According to HISS, CaPtCu2 (R3m) has a unit cell volume (hexagonal axes) of 232.8 Å³ and a number of formula units Z of 3.
At the DFT (PBEsol) level, Rb₂SCl₆ (Fm3̄m) shows a unit cell volume of 954.3 Å³, a number of atoms in the cell of 36 and a volume per atom of 26.51 Å³.
According to rVV10, ZrWMoS6 (Cm) has a unit cell volume (Z = 2) of 356.1 Å³.
At the DFT (r2SCAN) level, Mg₂TaO₃ (P3̄m1) shows a unit cell volume (Z = 1) of 58.26 Å³ and a volume per atom of 9.709 Å³.
According to DFT (r2SCAN), SrHgZn (P6₃/mmc) has a unit cell volume of 160.3 Å³ and a number of formula units Z of 2.
According to PET-OMAD-S (machine-learned potential), ZrTi₂NbSi₈ (Pm) has a volume of the conventional unit cell (Z = 1) of 176.3 Å³.
According to HSEsol, Cu3Au-type PtNi₃ has a cell volume (4 atoms) of 48.37 Å³.
According to DFT (r2SCAN), CsCl-type IrGa (Pm3̄m) has a unit cell volume of 27.80 Å³, a number of atoms in the cell of 2 and a volume per atom of 13.90 Å³.
According to PET-OMat-S (machine-learned potential), Ta3Ge4Si2 (C2) has a volume of the unit cell of 285.6 Å³, a number of atoms in the cell of 18 and a volume per atom of 15.87 Å³.
According to DFT (r2SCAN), sillenite-type bismuth silicon oxide has a cell volume V of 1045 Å³, a number of formula units Z of 2 and a volume per atom of 15.83 Å³.
At the DFT (r2SCAN) level, LaMnFeC2 (I-4m2) shows a conventional cell volume (10 atoms) of 126.1 Å³ and a volume per atom of 12.61 Å³.
At the PBE+U level, EuGeS3 (P-1) shows a conventional cell volume (Z = 6) of 795.9 Å³ and a volume per atom of 26.53 Å³.
At the SevenNet-l3i5 (machine-learned potential) level, Co3NiSi4 (R3) shows a unit cell volume (hexagonal axes) of 263.5 Å³, a number of atoms in the cell of 24 and a volume per atom of 10.98 Å³.
At the PET-OMat-S (machine-learned potential) level, GaGeO₃ (P3̄1m) shows a unit cell volume (Z = 2) of 131.1 Å³.
According to DFT (r2SCAN), Hf₄Zr₂C₅ (C2/m) has a unit-cell volume (Z = 2) of 305.1 Å³.
At the MACE-MPA-0 (machine-learned potential) level, LiNbNCl (P-6m2) shows a volume of the unit cell (8 atoms) of 102.0 Å³ and a volume per atom of 12.75 Å³.
According to HISS, CaNi₂GeSi (P4/nmm) has a unit cell volume (10 atoms) of 153.4 Å³.
According to PET-MAD-S 1.6 (machine-learned potential), Al₅B₂P₂As₅ (R3m) has a conventional cell volume (hexagonal axes) of 822.5 Å³, a number of atoms in the cell of 42 and a volume per atom of 19.58 Å³.
At the r²SCAN-L level, NbNiRhAl₃ (I4/mmm) shows a unit cell volume of 335.5 Å³, a number of atoms in the cell of 24 and a volume per atom of 13.98 Å³.
At the DFT (PBE) level, K₂Ga₆Ge (P6/m) shows a unit cell volume (9 atoms) of 302.4 Å³ and a volume per atom of 33.60 Å³.
According to DFT (PBEsol), NbMoN2 (P-6m2) has a cell volume (Z = 1) of 40.46 Å³.
At the PW91 level, MoAg (R3̄m) shows a cell volume (hexagonal axes, Z = 3) of 99.54 Å³.
According to DFT (r2SCAN), strontium pyrotantalate (C2/m) has a volume of the unit cell (Z = 2) of 392.0 Å³.
At the MACE-MPA-0 (machine-learned potential) level, Zr₅WC₃ (P3m1) shows a cell volume V of 145.6 Å³ and a number of formula units Z of 1.